* gamma-Si₃N₄ (Fd-3m), holes: r2SCAN with spin–orbit coupling thermoelectric power at 300 K and a carrier density of 1e+18 cm⁻³ 726 uV/K, thermoelectric power at 300 K and a carrier density of 1e+19 cm⁻³ 527 uV/K, thermoelectric power at 300 K and a carrier density of 1e+20 cm⁻³ 330 uV/K, thermoelectric power at 300 K and a carrier density of 1e+21 cm⁻³ 140 uV/K
* kalicinite (KHCO₃): r2SCAN and r2SCAN+rVV10 highest infrared-active longitudinal optical mode frequency 3003 cm-1
* MgPb₄S₃Se₂ (R3m): MACE-MPA-0 (machine-learned potential) volume 34.2 A^3/atom
* Sr3Rh2O6 (R-3c), at 600 K: DFT (r2SCAN) a-axis lattice thermal conductivity of a single 100 nm grain 1.8 W/(m K), b-axis lattice thermal conductivity of a single 100 nm grain 1.8 W/(m K), grain-interior phonon thermal conductivity parallel to c at 100 nm grain size 3.4 W/(m K)
* Nb₂Se₃ (P2₁/m): DFT (r2SCAN) E_f -1.00 eV per atom
* NaNd₂RuO₆ (P2₁/c): DFT (r2SCAN) root-mean-square displacement of Na along one axis at 0 K 0.055 Å, root-mean-square displacement of Nd along one axis at 0 K 0.034 Å, root-mean-square displacement of Ru along one axis at 0 K 0.030 Å, root-mean-square displacement of O along one axis at 0 K 0.057 Å
* Sr2AuBi (Fm-3m): hybrid DFT (HSE06) calculated direct band gap 0.67 eV
* Ag₂Au₂Ga (Cmcm): DFT (r2SCAN) mean atoms-in-molecules (AIM) charge on Ag 0.16 e, mean atoms-in-molecules (AIM) charge on Au -0.48 e, mean atoms-in-molecules (AIM) charge on Ga 0.63 e
* PdPt₄ (C2/m), uniaxial [010] strain of -0.5%: DFT (r2SCAN) volume 15.2 A^3/atom
* ScO (R-3m), (10-10) facet, 9.5 Å thick: DFT (LDA) work function Φ 2.67 eV
* Mg₃Rh₃Zn₂B (P-62m): DFT (r2SCAN) reflectivity at 450 nm 51 %, reflectivity at 550 nm 48 %, reflectivity at 633 nm 52 %, reflectivity at 650 nm 53 %
* CuMg₂Nb₂O₈ (C2/c): DFT (r2SCAN) E_f -2.59 eV per atom
* Ca₂La₄Bi₃N₂ (I4/mmm): r2SCAN+rVV10 minimum calcium–nitrogen bond distance d_min 2.38 Å, minimum lanthanum–nitrogen bond distance d_min 2.51 Å, minimum calcium–bismuth bond distance d_min 3.24 Å, minimum lanthanum–bismuth bond distance d_min 3.39 Å
* CuNbO3F (P-1): r2SCAN+U with independent particles and r2SCAN+U's gap, at 589 nm birefringence at 589 nm (if below the direct band gap) 0.426, real part of the refractive index at 589 nm (provided the direct gap exceeds the photon energy) 2.38
* YH₃ (P6₃cm): DFT (r2SCAN) energy above the convex hull 0.0 meV/atom, crystal binding energy relative to isolated atoms 3.50 eV per atom, ρ_calc 3.99 g cm⁻³ [experiment: YH3 (hexagonal, P-3c1): density = 3.946 g/cm³]
* BaSrMgAs₂ (Cmc2₁), holes: HSE06 with spin–orbit coupling thermoelectric power at 600 K and a carrier density of 1e+18 cm⁻³ 574 uV/K, thermoelectric power at 600 K and a carrier density of 1e+19 cm⁻³ 379 uV/K, thermoelectric power at 600 K and a carrier density of 1e+20 cm⁻³ 204 uV/K, thermoelectric power at 600 K and a carrier density of 1e+21 cm⁻³ 74 uV/K